Computed values

boron phosphide (BP) (P6_3/mmc), atomically thin sheet, 3-layer slab by DFT (LDA) → energy of cleavage 0.2 J m-2
InGaSe2 (Cm), sheet, 1 layer by PBE+D3(BJ) → energy of cleavage 0.3 J m-2
NbFeSe4 (Cm), atomically thin sheet, 1 monolayer by MACE-MPA-0 (machine-learned potential) (remark: doubtful: it includes the strain energy of another functional's geometry) → energy of cleavage 0.0 J m-2
tantalum diselenide (TaSe2) (P6_3/mmc), atomically thin sheet, 2-layer slab by DFT (LDA) → energy of cleavage 0.2 J m-2
Pt3Se4S2 (R3), sheet, 1 layer by PBE+D3(BJ) → energy of cleavage 0.6 J m-2
GaNiS2Br2 (Pmm2), atomically thin sheet, 1 monolayer by rVV10 (remark: doubtful) → energy of cleavage 0.3 J m-2
SnSSe (P2/m), sheet, 5 layers by PET-OMAD-S+D3(BJ) (machine-learned potential) → energy of cleavage 0.6 J m-2
vanadium disulfide (VS2) (P-3m1), atomically thin sheet, 1 monolayer by PBE+D3(BJ) → energy of cleavage 0.6 J m-2